Computed values

Compound; Symmetry; Theory; Wavenumber of the lowest-lying optical phonon at the Brillouin zone centre (negative if imaginary) [cm^-1]
Ti2GaAl; Fm-3m; HSE06 hybrid DFT; 201.3
tetragonal ScSF; P4/nmm, #129; r2SCAN meta-GGA; 148.5